Simulation summary

BaThN2 (P63/mmc) was studied in the RPA on the volume (on r2SCAN's orbitals), where its equilibrium volume V0 within the random phase approximation (RPA) equals 19.55 Å3/atom.
Within r2SCAN+U, TlIn2PuCl6 (P21/c) is found to have a zz component of the Tl electric-field-gradient tensor in its principal axis system of 5.67 ×10²¹ V/m², a quadrupole asymmetry parameter for thallium of 0.91, a zz component of the In electric-field-gradient tensor in its principal axis system of -1.23 ×10²¹ V/m², a quadrupole asymmetry parameter for indium of 0.52, a magnitude of CQ(In) of 23.0 MHz and a highest In NQR frequency of 3.75 MHz.
Within r2SCAN+rVV10, a film of Ag(111) on Zr-terminated ZrB₂(0001) is found to have a W_sep of 3.23 J m⁻², a Wad (capped at 2γ_metal) of 2.48 J m⁻², a contact angle of 0 deg and an interfacial distance of 2.58 angstrom.
Within r2SCAN, β′-Ni₂TiAl is found to have a B0 of 181 GPa.
Within r2SCAN, a (331) slab of ScPd₂Ga intermetallic (#225) is found to have a surface energy per unit area of 1.47 J m⁻².
C4H11ClSi (Pna21) was studied in r2SCAN+rVV10, where its avg. Bader charge (Si) equals 2.93 e, its avg. Bader charge (C) equals -0.75 e, its avg. Bader charge (H) equals 0.03 e and its avg. Bader charge (Cl) equals -0.33 e.
Within r2SCAN, a (001) slab of Y₃Pd intermetallic (#62) (Pd termination above Y) is found to have a surface energy per unit area of 1.15 J m⁻².
Sr2CoTaO6 (Fm-3m) was studied in PBEsol, where its strong-absorption edge at α = 10 × 10⁴ cm⁻¹ equals 2.713 eV, its n at 589 nm equals 2.735, its extinction coefficient κ (λ = 589 nm) equals 0.038 and its n at 193 nm equals 1.290.
EuCu₂ intermetallic (#74) was studied in r2SCAN, where its C_abs/V of a small sphere in water (400–700 nm) equals 22 μm²/μm³ and its C_abs/V of a small sphere in water (700–1350 nm) equals 5.4 μm²/μm³.
W₃Mn₂Al intermetallic (#164) was studied in r2SCAN, where its magnetic moment equals 0.81 μB per atom.
ThSe₂Cl₂ (#12) was studied in r2SCAN+rVV10, where its average Bader volume per Th atom equals 20.1 Å^3, its average Bader volume per Se atom equals 32.5 Å^3 and its average Bader volume per Cl atom equals 30.2 Å^3.
Within PBEsol, NbW intermetallic (#67) is found to have a formation energy per atom of -0.04 eV atom⁻¹.
TaV₅C₄ (tantalum vanadium carbide) (#12) was studied in MACE-MPA-0 (machine-learned potential), where its mean atomic volume equals 10.8 Å3/atom.
Within r2SCAN+U+rVV10, SrCdMn₂Cl₈ (strontium cadmium manganese chloride) (#10) is found to have a [101] hole mass of 0.63 mₑ, a hole effective mass along b of 8.7 mₑ and a hole eff. mass (4° from [101̄]) of 14 mₑ.
Ba2Ga3Ge (Pmm2) was studied in r2SCAN+rVV10, where its density equals 5.53 g/cm3, its E_compound − E_competing phases equals 9 meV atom⁻¹, its atomisation energy per atom equals 3.57 eV atom⁻¹ and its density of states at the Fermi energy equals 0.45 per eV per atom.
Within PBEsol, Mg4SnGe (P4/mmm) is found to have a mean atomic volume of 23.4 Å3/atom.
Within r2SCAN+U, CuNi₂PtO₅ (copper nickel platinum oxide) (#2) is found to have a maximum local moment m_max of 1.67 μ_B, a magnetization of 0.00 T and an energy of the lowest non-ferromagnetic order relative to the ferromagnetic state of -37 meV per magnetic atom.
C4H17MnN3O10S (P-1) was studied in r2SCAN+U+rVV10 shifted to the HSE06 gap, where its RI (long-wavelength limit) equals 1.59, its ε∞ equals 2.52, its n at 589 nm equals 1.61, its long-wavelength birefringence equals 0.181, its Δn(589 nm) equals 0.211 and its Abbe coefficient equals 29.
Within r2SCAN with spin–orbit coupling, BaAg₂O₄ (barium silver oxide) (#88) (remark: The undoped crystal's own electrons and holes change the coefficient by 10 μV/K or more up to 10¹⁹ per cm³ at 900 K, and the second set's often at heavier doping and lower temperature too. Those values hang on the gap, and on giving electrons and holes the same relaxation time. r2SCAN usually makes a gap too narrow; The holes are so heavy that they may hop rather than move in bands, which the calculation assumes) is found to have an intrinsic carrier concentration at 600 K of 1e+16 cm⁻³ and an intrinsic carrier concentration at 900 K of 1.1e+18 cm⁻³.
99Ru Mössbauer spectroscopy of Li₄RuH₆ (lithium ruthenium hydride) (#167) was studied in r2SCAN, where its ruthenium isomer shift referenced to metallic ruthenium equals -0.22 mm/s, its e²qQ for Ru equals 0.14 mm/s, its zz component of the Ru electric-field-gradient tensor in its principal axis system equals 1.76 ×10²¹ V/m² and its quadrupole asymmetry parameter for ruthenium equals 0.00.
Fe incorporated on the W sublattice (FeW) in 2H-tungsten(IV) selenide was studied in r2SCAN+rVV10 with HSE06 band edges, where its (+/0) defect level above the top of the valence band equals 0.32 eV, its (+/0) defect level below the bottom of the conduction band equals 1.18 eV, its (0/−) defect level above the top of the valence band equals 0.81 eV, its (0/−) defect level below the bottom of the conduction band equals 0.69 eV, its (−/2−) defect level above the top of the valence band equals 1.19 eV and its (−/2−) defect level below the bottom of the conduction band equals 0.31 eV.
A vanadium interstitial in Bi₄V₂O₁₁ (bismuth vanadium oxide) (#2) (in the growth limit that most favours this defect) was studied in r2SCAN with HSE06 band edges (remark: further charges may be stable), where its E_f(q = +5, EF = E_VBM) equals -6.58 eV, its E_f(q = +4, EF = E_VBM) equals -4.42 eV, its E_f(q = +3, EF = E_VBM) equals -2.14 eV and its E_f(q = +1, EF = E_VBM) equals 2.35 eV.
An interstitial H atom (Hᵢ) in indium sesquitelluride (#109) was studied in HSE06, where its (+/−) defect level above the top of the valence band equals 1.17 eV and its (+/−) defect level below the bottom of the conduction band equals 0.74 eV.
Mg4Zn3O7 (I4/mmm) was studied in SCAN (remark: doubtful: it includes the strain energy of another functional's geometry), where its formation energy per atom equals -2.42 eV atom⁻¹.
Within r2SCAN+rVV10 shifted to the HSE06 gap, C13H10Cl2N2PtS (P-1) is found to have a computed excess of the optical onset over the energy gap of 0.03 eV, a direct absorption onset at α = 10 μm⁻¹ of 2.55 eV, an α at 589 nm (direct transitions only) of 0.00 per μm and an ideal PCE at 0.5 μm absorber thickness (direct transitions only) of 15.7 %.
Sb incorporated on the Te sublattice (SbTe) in Sr₂MgTeO₆ (#12) was studied in r2SCAN with HSE06 band edges (remark: further charges may be stable), where its zero-phonon line for electron capture in charge state 0 equals 3.44 eV, its E_rel (e⁻ capture at q = 0) equals 1.28 eV, its avg. phonon energy (e⁻ capture at q = 0) equals 51 meV, its lower bound on the Huang–Rhys factor S for electron capture in charge state 0 equals 24.9, its configuration-coordinate crossing-point barrier for electron capture by the 0 charge state equals 0.90 eV and its luminescence band maximum for radiative capture of an electron by the defect with charge 0 equals 2.15 eV.
Within r2SCANh, In15Mo8SbO48 (Cmm2) (remark: the magnetic order is undecided) is found to have a maximum local moment m_max of 0.51 μ_B and a magnetization of 0.03 T.
Ti₅Zn₂ intermetallic (#12) was studied in r2SCAN, where its shortest Ti–Zn distance equals 2.68 angstrom.
K₂SrHgCl₆ (potassium strontium mercury chloride) (#146) was studied in r2SCAN+rVV10, where its in-plane (ab) electron effective mass equals 0.88 mₑ and its electron m* (∥ c) equals 0.77 mₑ.
Within r2SCAN with HSE06 band edges, Al incorporated on the Ge sublattice (AlGe) in K₂ZrGe₂O₇ (#15) (remark: further charges may be stable) is found to have a zero-phonon line for electron capture in charge state 0 of 4.05 eV, an E_rel (e⁻ capture at q = 0) of 1.64 eV, an avg. phonon energy (e⁻ capture at q = 0) of 51 meV, a lower bound on the Huang–Rhys factor S for electron capture in charge state 0 of 32.3, a configuration-coordinate crossing-point barrier for electron capture by the 0 charge state of 0.89 eV and a luminescence band maximum for radiative capture of an electron by the defect with charge 0 of 2.41 eV.
CuAuTe2 (P3m1) was studied in SevenNet-l3i5 (machine-learned potential) (remark: without LO-TO splitting), where its top zone-centre optical mode equals 168 cm^-1.
ZrSn₂S₃Se₃ (#156) was studied in PET-MAD-S 1.6+D3(BJ) (machine-learned potential), where its lowest optical phonon frequency at Γ (imaginary shown as negative) equals 19.72 cm^-1.